## a-Si0.3Al0.28Y0.26Ta0.16O1.81
a learned potential results
density ρ: 4.264 g cm⁻³
atom density: 74.376 atoms/nm³
average coordination number of the cations: 5.046

## BaHfSb2 (R-3m)
OFR2 results
near-Fermi-level density of states (DOS, window half-width ≈ 0.2 eV): 0.201 states/eV per atom
average Fermi velocity: 5.675 10⁵ m/s

## Sr2Rh2Ga (Immm)
r²SCAN results
electric field gradient V_zz at Sr: -6.55 ×10²¹ V/m²
asymmetry parameter η of the Sr EFG tensor: 0.38
abs(C_Q) for Sr: 48.3 MHz
highest pure quadrupole resonance frequency of strontium: 7.96 MHz
electric field gradient V_zz at Rh: -11.3 ×10²¹ V/m²
asymmetry parameter η of the Rh EFG tensor: 0.48

## Co3Cu3Al2 (Amm2), biaxial ε_∥ = +0.75%, (001) plane
GGA-PBEsol results
remark: doubtful
net magnetic moment μ: 0.29 μB/atom

## LaCrMnC2 (I-4m2)
r²SCAN results
local magnetic moment on La: -0.07 μB
local magnetic moment on Cr: -0.99 μB
local magnetic moment on Mn: 2.26 μB

## BaLaAlO4 (I4mm), cell parameters taken from BaLaFeO4
HSE06+BSE results
remark: doubtful
electron–hole binding energy of the lowest direct excitonic state: 0.410 eV
lowest dipole-allowed exciton energy: 4.165 eV
n(589 nm) with excitonic effects: 2.096

## KSnPS4 (P21/c), interstitial S
DD-RSH-CAM results
transition level (0/-2) above E_v: 2.31 eV
transition level (0/-2) below E_c: 0.80 eV

## Ti2PtN (Cmcm)
r²SCAN results
interband ε_2 averaged over 800–2500 nm: 37

## stibnite Sb2S3 (Pnma), +1.5% uniaxial strain along [001], other dimensions held
HSE06+D3(BJ) results
computed smallest valence-to-conduction band gap at the same k-point: 1.994 eV
experimental value: unstrained Sb2S3 (Pnma): smallest direct gap 1.72 eV (single crystal, optical absorption)

## ZrNbO4 (Cmmm)
r²SCAN results
nearest-neighbour bond length d(Nb–O): 2.04 Å
nearest-neighbour bond length d(Zr–O): 2.10 Å

## BaCu(CO3)F2 (P6_3/m)
r²SCAN+U results
computed smallest direct gap: 2.31 eV

## Mn3Ni12Ag (P4/mmm)
r²SCAN results
J_s: 1.19 T
spin polarization ratio at the Fermi level: -59 %

## LiAuF4 (C2/c), self-trapped hole
r²SCAN results
energy gain of the trapped state over the delocalized state: 0.64 eV
level energy relative to the VBM (E − E_VBM): 1.60 eV
structural distortion energy ΔE_dist: 0.96 eV
hopping activation energy E_a: 0.26 eV

## BaVTeO6 (P-31c)
r²SCAN results
electron DOS effective mass: 18 m_e
conduction band effective density of states N_c at room temperature: 2e+21 cm^-3
spacing of the two lowest conduction bands in the spin channel of the CBM: 0.00 eV
effective mass of holes: 6.6 m_e
hole DOS effective mass: 9.2 m_e
N_V (300 K): 7e+20 cm^-3

## sanbornite (BaSi2O5), As atom occupying a Si lattice site, defect formation energy minimized over growth conditions
r²SCAN with HSE06 band edges results
energy of defect formation with the Fermi level at the gap centre: 1.64 eV

## Ag2Al2Se3S (C2), Si on Al's site
r²SCAN with HSE06 band edges results
number of unpaired electrons in the +1 charge state: 0.00
number of unpaired electrons in the 0 charge state: 1
number of unpaired electrons in the -1 charge state: 0.00

## Cs2NaMo3F12 (R-3m)
r²SCAN+U results
net magnetic moment μ: 0.50 μB/atom

## PrNi12B6 (Cmc2_1)
r²SCAN results
Drude plasma frequency: 2.37 eV
Fermi velocity v_F (rms): 2.16 ×10⁵ m/s
product of electrical resistivity ρ and carrier mean free path λ: 21.0 ×10⁻¹⁶ Ω m²
ω_p,min: 1.51 eV
largest principal value of ω_p: 3.06 eV
ρλ product along the best axis: 14.2 ×10⁻¹⁶ Ω m²

## O (P4_2/mnm)
HSE06+D3 results
net magnetic moment μ: 1.00 μB/atom

## Sc4AsSe2 (Cmcm)
r²SCAN results
Sc 3d electron count per atom (filled states): 2.0
centre of gravity of the occupied Sc 3d states with respect to the Fermi energy: -2.32 eV
As 4s electron count per atom (filled states): 1.6
centre of gravity of the occupied As 4s states with respect to the Fermi energy: -11.53 eV
As 4p electron count per atom (filled states): 4.1
centre of gravity of the occupied As 4p states with respect to the Fermi energy: -3.46 eV

## MoAs2 (C2/m), biaxial ε_∥ = -1%, (010) plane
PET-MAD-S 1.6 (machine-learned potential) results
strain energy E_s: 2.541 meV atom⁻¹
average in-plane stress (tensile positive): -2.514 GPa

## niobium phosphide (001)/monoclinic HZO(001) [ferroelectric hafnia (100)]
r²SCAN+rVV10 results
shortest interfacial contact distance: 2.01 Å
potential step due to the interface dipole: -0.08 eV

## Mn2CoPo3 (P63/mmc)
r²SCAN results
formation energy: -0.09 eV atom⁻¹

## GdTiO3 (Pnma)
r²SCAN+U results
density ρ: 7.09 g cm⁻³
energy above the lowest-energy combination of other phases: -60 meV atom⁻¹